Simulation summary

HISS gives Cu2SnS3 [Cc] a unit cell volume (24 atoms) of 482.8 Å³. r2SCAN predicts that Ta$_{2}$BCl$_{2}$ [P$\bar{3}$m1] has a unit cell volume of 89.25 Å³ and a number of formula units Z of 1. OFR2 predicts that CoRuNiSi$_{6}$ (cobalt ruthenium nickel silicide) [P3m1] has a cell volume (Z = 1) of 120.4 Å³ and a volume per atom of 13.37 Å³. MACE-MPA-0 (machine-learned potential) gives the Nb-W compound NbW$_{3}$ [Pm$\bar{3}$n] a unit cell volume (Z = 2) of 134.8 Å³.